First-principles data

TmPd2Ge in Pnma
functional: r²SCAN
unscreened free-carrier plasma energy ħω_p: 2.47 eV
smallest eigenvalue of the unscreened plasma frequency tensor: 2.14 eV
lowest plasmon energy ħω_pl: 13.89 eV
percentage of solar radiation absorbed by an opaque slab: 47 %
light transmittance τ$_v$ of a 10 nm layer: 23 %
width of the photon-energy range with hyperbolic dispersion: 0.00 eV

hexagonal Zr$_5$CuPb$_3$ in #193
functional: r²SCAN
unscreened free-carrier plasma energy ħω_p: 2.70 eV
smallest eigenvalue of the unscreened plasma frequency tensor: 1.73 eV
lowest plasmon energy ħω_pl: 15.43 eV
percentage of solar radiation absorbed by an opaque slab: 49 %
light transmittance τ$_v$ of a 10 nm layer: 25 %
width of the photon-energy range with hyperbolic dispersion: 0.00 eV

Y3Cu4Ga2 in C2/m
functional: r²SCAN
unscreened free-carrier plasma energy ħω_p: 3.89 eV
smallest eigenvalue of the unscreened plasma frequency tensor: 3.26 eV
lowest plasmon energy ħω_pl: 13.30 eV
plasmonic figure of merit −ε′/ε″ at 633 nm: 0.87
percentage of solar radiation absorbed by an opaque slab: 36 %
light transmittance τ$_v$ of a 10 nm layer: 44 %

monoclinic Pd$_3$Au$_2$Al$_4$ in #12
functional: r²SCAN
unscreened free-carrier plasma energy ħω_p: 6.80 eV
smallest eigenvalue of the unscreened plasma frequency tensor: 5.91 eV
lowest plasmon energy ħω_pl: 17.72 eV
plasmonic figure of merit −ε′/ε″ at 633 nm: 0.71
percentage of solar radiation absorbed by an opaque slab: 29 %
light transmittance τ$_v$ of a 10 nm layer: 44 %

orthorhombic BaAgAu$_{10}$ in #47
functional: r²SCAN
unscreened free-carrier plasma energy ħω_p: 4.80 eV
smallest eigenvalue of the unscreened plasma frequency tensor: 4.09 eV
plasmonic figure of merit −ε′/ε″ at 633 nm: 0.35
percentage of solar radiation absorbed by an opaque slab: 37 %
light transmittance τ$_v$ of a 10 nm layer: 34 %
width of the photon-energy range with hyperbolic dispersion: 0.00 eV

tetragonal NiZnAl$_4$ in #141
functional: r²SCAN
unscreened free-carrier plasma energy ħω_p: 7.02 eV
smallest eigenvalue of the unscreened plasma frequency tensor: 6.91 eV
lowest plasmon energy ħω_pl: 16.06 eV
percentage of solar radiation absorbed by an opaque slab: 33 %
light transmittance τ$_v$ of a 10 nm layer: 34 %
width of the photon-energy range with hyperbolic dispersion: 0.00 eV

hexagonal YCu$_2$Ga$_3$ in #191
functional: r²SCAN
unscreened free-carrier plasma energy ħω_p: 5.12 eV
smallest eigenvalue of the unscreened plasma frequency tensor: 4.97 eV
lowest plasmon energy ħω_pl: 14.60 eV
plasmonic figure of merit −ε′/ε″ at 633 nm: 0.18
percentage of solar radiation absorbed by an opaque slab: 39 %
light transmittance τ$_v$ of a 10 nm layer: 16 %

orthorhombic Ta$_{14}$NbIr in #65
functional: r²SCAN
unscreened free-carrier plasma energy ħω_p: 5.50 eV
smallest eigenvalue of the unscreened plasma frequency tensor: 4.35 eV
lowest plasmon energy ħω_pl: 22.35 eV
plasmonic figure of merit −ε′/ε″ at 633 nm: 0.20
percentage of solar radiation absorbed by an opaque slab: 34 %
light transmittance τ$_v$ of a 10 nm layer: 25 %

monoclinic La$_3$Pt$_2$Si$_4$ in #12
functional: r²SCAN
unscreened free-carrier plasma energy ħω_p: 2.74 eV
smallest eigenvalue of the unscreened plasma frequency tensor: 2.08 eV
lowest plasmon energy ħω_pl: 14.25 eV
percentage of solar radiation absorbed by an opaque slab: 50 %
light transmittance τ$_v$ of a 10 nm layer: 37 %
width of the photon-energy range with hyperbolic dispersion: 0.00 eV

monoclinic PdCu$_4$Au in #11
functional: r²SCAN
unscreened free-carrier plasma energy ħω_p: 6.65 eV
smallest eigenvalue of the unscreened plasma frequency tensor: 6.30 eV
plasmonic figure of merit −ε′/ε″ at 633 nm: 0.88
percentage of solar radiation absorbed by an opaque slab: 27 %
light transmittance τ$_v$ of a 10 nm layer: 32 %
width of the photon-energy range with hyperbolic dispersion: 0.00 eV

orthorhombic La$_2$Ir$_2$Ga in #71
functional: r²SCAN
unscreened free-carrier plasma energy ħω_p: 3.70 eV
smallest eigenvalue of the unscreened plasma frequency tensor: 2.70 eV
lowest plasmon energy ħω_pl: 12.44 eV
percentage of solar radiation absorbed by an opaque slab: 45 %
light transmittance τ$_v$ of a 10 nm layer: 30 %
width of the photon-energy range with hyperbolic dispersion: 0.00 eV

tetragonal PdCu$_2$Au in #123
functional: r²SCAN
unscreened free-carrier plasma energy ħω_p: 6.65 eV
smallest eigenvalue of the unscreened plasma frequency tensor: 6.36 eV
plasmonic figure of merit −ε′/ε″ at 633 nm: 0.56
percentage of solar radiation absorbed by an opaque slab: 33 %
light transmittance τ$_v$ of a 10 nm layer: 28 %
width of the photon-energy range with hyperbolic dispersion: 0.00 eV

GaSnO2 in R-3m
functional: r²SCAN
unscreened free-carrier plasma energy ħω_p: 6.68 eV
smallest eigenvalue of the unscreened plasma frequency tensor: 1.60 eV
lowest plasmon energy ħω_pl: 12.80 eV
plasmonic figure of merit −ε′/ε″ at 633 nm: 6.1
percentage of solar radiation absorbed by an opaque slab: 34 %

tetragonal WNi$_5$Zn$_4$ in #123
functional: r²SCAN
unscreened free-carrier plasma energy ħω_p: 4.97 eV
smallest eigenvalue of the unscreened plasma frequency tensor: 4.89 eV
lowest plasmon energy ħω_pl: 14.02 eV
plasmonic figure of merit −ε′/ε″ at 633 nm: 0.36
percentage of solar radiation absorbed by an opaque slab: 36 %
light transmittance τ$_v$ of a 10 nm layer: 27 %

orthorhombic Ti$_5$NbRu$_6$ in #71
functional: r²SCAN
unscreened free-carrier plasma energy ħω_p: 4.40 eV
smallest eigenvalue of the unscreened plasma frequency tensor: 4.18 eV
lowest plasmon energy ħω_pl: 10.81 eV
percentage of solar radiation absorbed by an opaque slab: 43 %
light transmittance τ$_v$ of a 10 nm layer: 10 %
width of the photon-energy range with hyperbolic dispersion: 0.00 eV

orthorhombic La$_3$Ru in #63
functional: r²SCAN
unscreened free-carrier plasma energy ħω_p: 2.69 eV
smallest eigenvalue of the unscreened plasma frequency tensor: 2.33 eV
lowest plasmon energy ħω_pl: 10.21 eV
plasmonic figure of merit −ε′/ε″ at 633 nm: 0.06
percentage of solar radiation absorbed by an opaque slab: 39 %
light transmittance τ$_v$ of a 10 nm layer: 21 %